DFT results

CsO8S2Y (P-3m1); DFT (r2SCAN); cell volume (12 atoms) 222.0 Å³; volume per atom 18.50 Å³
Al7Pt (Fmmm); PET-OMat-S (machine-learned potential); cell volume (Z = 4) 504.9 Å³; volume per atom 15.78 Å³
CdCr2Se4 (P6_3mc); DFT (r2SCAN); cell volume (Z = 4) 621.6 Å³
CKN (Pnma); r2SCAN+D4; cell volume (Z = 4) 467.3 Å³
BeAu2SiTe4 (I-4); DFT (r2SCAN); cell volume (16 atoms) 439.4 Å³; volume per atom 27.46 Å³
Zr3HgN (Pm-3m); DFT (PBEsol); cell volume 87.85 Å³; number of atoms in the cell 5
Ge4InLa2Ni3 (P-4m2); DFT (r2SCAN); cell volume (Z = 1) 184.4 Å³; volume per atom 18.44 Å³
Al2AuNb (P4/mmm); hybrid DFT (HSE06); cell volume (Z = 1) 65.25 Å³; volume per atom 16.31 Å³
double perovskite Ca2FeO6Os; DFT (r2SCAN); cell volume (Z = 2) 227.8 Å³
Sr4Fe3RuO12 (P4/mmm); r2SCAN+U; cell volume (Z = 1) 235.0 Å³; volume per atom 11.75 Å³
CrCo3 (Pm-3m); OFR2 (remark: doubtful: the cell isn't fully relaxed); cell volume 41.71 Å³; number of formula units Z 1
BiMgNi2 (P3); r2SCAN+rVV10; cell volume (Z = 8) 554.9 Å³
Ge4H8N2S2 (C2/c); r2SCAN+rVV10+SOC; cell volume 909.5 Å³; number of formula units Z 4; volume per atom 14.21 Å³
AlAuCaMg (Cmc2_1); DFT (PBEsol); cell volume (Z = 4) 342.0 Å³; volume per atom 21.38 Å³
CoNiO3 (R3); hybrid DFT (HSE06); cell volume (hexagonal axes, Z = 6) 259.8 Å³
AlB2P3 (Cmcm); rev-vdW-DF2; cell volume (Z = 4) 429.4 Å³
CGe2Si2Sn (Imm2); DFT (LDA); cell volume 223.2 Å³; number of formula units Z 2
GaInSb2 (Pmm2); DFT (PBEsol); cell volume 100.0 Å³; number of formula units Z 1
Al5Au2Mg3 (P2_1/m); DFT (r2SCAN); cell volume 734.8 Å³; number of formula units Z 4
Hf2N (P-3m1); optPBE-vdW; cell volume (Z = 1) 47.07 Å³
In2Te5 (I4/m); PBE+D3(BJ); cell volume (14 atoms) 476.4 Å³
AcMo2O7Rb (P4/mmm); r2SCAN+U; cell volume (11 atoms) 166.8 Å³
Cu2GeTe4Zn (I-4); revM06; cell volume 442.1 Å³; number of formula units Z 2; volume per atom 27.63 Å³
F7LaNb (P2_1/c); r2SCAN+rVV10; cell volume (36 atoms) 475.6 Å³
CV3 (Cmcm); DFT (PBEsol); cell volume (Z = 4) 169.6 Å³; volume per atom 10.60 Å³
GeSSeSn (R3m); DFT (PBE); cell volume (hexagonal axes) 295.2 Å³; number of formula units Z 3
CdO6STi (P312); hybrid DFT (HSE06); cell volume (Z = 1) 97.06 Å³
Zr2SiGeO8 (I-4m2); r2SCAN+D3(BJ)-ATM; cell volume 271.6 Å³; number of atoms in the cell 24; volume per atom 11.32 Å³
BaCl4Zn (Pbcn); DFT (r2SCAN); cell volume 688.7 Å³; number of formula units Z 4
ScInSb2O6 (R3); r2SCAN+rVV10; cell volume (hexagonal axes, Z = 3) 490.2 Å³
LaYRu2Si2 (P4mm); r2SCAN+SOC; cell volume 122.6 Å³; number of formula units Z 1
AlAuLi2Sb2 (Pna2_1); hybrid DFT (HSE06); cell volume 506.6 Å³; number of atoms in the cell 24